DFT results

Cu₅Sn₄ with gold occupying 7 out of 15 copper sites and lead occupying 5 out of 12 tin sites
functional: r2SCAN meta-GGA
relative formation volume ΔVf/V_elements: -1.57 %
enthalpy of formation: -0.0537 eV/atom
energy above competing phases: 0.047 eV/atom

PdAl2 with Ag on 1 of 7 Pd sites and Bi on 1 of 14 Al sites
functional: r2SCAN meta-GGA
relative formation volume ΔVf/V_elements: 7.61 %
enthalpy of formation: -0.494 eV/atom
energy above competing phases: 0.087 eV/atom

AuSn4 with Bi on 3 of 16 Sn sites
functional: r2SCAN meta-GGA
relative formation volume ΔVf/V_elements: -1.93 %
enthalpy of formation: -0.0475 eV/atom
energy above competing phases: 0.055 eV/atom

PtAl with nickel occupying 2 out of 12 platinum sites and bismuth occupying 2 out of 12 aluminum sites
functional: r2SCAN meta-GGA
remark: it fails the test of stability
relative formation volume ΔVf/V_elements: -8.40 %
enthalpy of formation: -0.760 eV/atom
energy above competing phases: 0.18 eV/atom

Pt₈Al₂₁ with Co substituted for 8 of the 16 Pt atoms
functional: r2SCAN meta-GGA
relative formation volume ΔVf/V_elements: -4.27 %
enthalpy of formation: -0.6003 eV/atom
energy above competing phases: 0.0074 eV/atom

AgZn with In substituted for 5 of the 10 Zn atoms
functional: r2SCAN meta-GGA
remark: it fails the test of stability
relative formation volume ΔVf/V_elements: -3.74 %
enthalpy of formation: -0.0107 eV/atom
energy above competing phases: 0.034 eV/atom

AuIn₂ with Zn substituted for 3 of the 7 Au atoms
functional: r2SCAN meta-GGA
relative formation volume ΔVf/V_elements: 2.64 %
enthalpy of formation: -0.183 eV/atom
energy above competing phases: -0.0052 eV/atom

Au₂Al
functional: r2SCAN meta-GGA
relative formation volume ΔVf/V_elements: -3.06 %
enthalpy of formation: -92.1 kJ/mol
energy above competing phases: -3.0 kJ/mol
elastic modulus (E): 103 GPa
incompressibility: 137 GPa
modulus of rigidity (G): 37 GPa

Fe₃Sn₂ with Pt substituted for 3 of the 12 Fe atoms
functional: r2SCAN meta-GGA
remark: it fails the test of stability
relative formation volume ΔVf/V_elements: -6.36 %
enthalpy of formation: -0.113 eV/atom
energy above competing phases: 0.12 eV/atom

Cu9Ga4
functional: r2SCAN meta-GGA
relative formation volume ΔVf/V_elements: -9.95 %
enthalpy of formation: -147 kJ/mol
energy above competing phases: -103 kJ/mol
elastic modulus (E): 185 GPa
incompressibility: 143 GPa
modulus of rigidity (G): 72 GPa

CuBi
functional: r2SCAN meta-GGA
relative formation volume ΔVf/V_elements: -6.84 %
enthalpy of formation: 16.32 kJ/mol
energy above competing phases: 16.4 kJ/mol

Au10In3
functional: r2SCAN meta-GGA
relative formation volume ΔVf/V_elements: -6.59 %
enthalpy of formation: -165 kJ/mol
energy above competing phases: -1.6 kJ/mol

AuPb3
functional: r2SCAN meta-GGA
relative formation volume ΔVf/V_elements: -0.934 %
enthalpy of formation: -24.24 kJ/mol
energy above competing phases: -0.60 kJ/mol

Ag₃Sn with zinc occupying 7 out of 18 silver sites and aluminum occupying 1 out of 6 tin sites
functional: r2SCAN meta-GGA
remark: it fails the test of stability
relative formation volume ΔVf/V_elements: -1.51 %
enthalpy of formation: 0.0496 eV/atom
energy above competing phases: 0.073 eV/atom

Ni₃Sn₂ with Au substituted for 2 of the 12 Ni atoms
functional: r2SCAN meta-GGA
relative formation volume ΔVf/V_elements: -12.37 %
enthalpy of formation: -0.2230 eV/atom
energy above competing phases: 0.0241 eV/atom

CuGa₂ with iron occupying 1 out of 7 copper sites and antimony occupying 3 out of 14 gallium sites
functional: r2SCAN meta-GGA
remark: it fails the test of stability
relative formation volume ΔVf/V_elements: -8.48 %
enthalpy of formation: 0.00895 eV/atom
energy above competing phases: 0.15 eV/atom

Ag₂Ga with Cu substituted for 4 of the 18 Ag atoms
functional: r2SCAN meta-GGA
relative formation volume ΔVf/V_elements: -7.11 %
enthalpy of formation: 0.00133 eV/atom
energy above competing phases: 0.037 eV/atom

Au5Sn with Pb on 2 of 4 Sn sites
functional: r2SCAN meta-GGA
remark: it fails the test of stability
relative formation volume ΔVf/V_elements: 0.154 %
enthalpy of formation: 0.00273 eV/atom
energy above competing phases: 0.051 eV/atom

NiGa₅
functional: r2SCAN meta-GGA
relative formation volume ΔVf/V_elements: -11.3 %
enthalpy of formation: -88.8 kJ/mol
energy above competing phases: 14.4 kJ/mol
elastic modulus (E): 136 GPa
incompressibility: 91 GPa
modulus of rigidity (G): 55 GPa

Cu₆Sn₅ with Pb substituted for 2 of the 10 Sn atoms
functional: r2SCAN meta-GGA
relative formation volume ΔVf/V_elements: -5.46 %
enthalpy of formation: -0.0002 eV/atom
energy above competing phases: 0.0375 eV/atom

Pd₈Al₂₁ with Au substituted for 8 of the 16 Pd atoms
functional: r2SCAN meta-GGA
remark: it fails the test of stability
relative formation volume ΔVf/V_elements: 0.347 %
enthalpy of formation: -0.409 eV/atom
energy above competing phases: 0.072 eV/atom

AgIn with Pb substituted for 5 of the 10 In atoms
functional: r2SCAN meta-GGA
remark: it fails the test of stability
relative formation volume ΔVf/V_elements: -0.09 %
enthalpy of formation: 0.0588 eV/atom
energy above competing phases: 0.1002 eV/atom

AuGa with In on 4 of 12 Ga sites
functional: r2SCAN meta-GGA
relative formation volume ΔVf/V_elements: -2.99 %
enthalpy of formation: -0.226 eV/atom
energy above competing phases: 0.0032 eV/atom

Au₃In with cobalt occupying 4 out of 18 gold sites and aluminum occupying 3 out of 6 indium sites
functional: r2SCAN meta-GGA
remark: it fails the test of stability
relative formation volume ΔVf/V_elements: -3.62 %
enthalpy of formation: -0.117 eV/atom
energy above competing phases: 0.090 eV/atom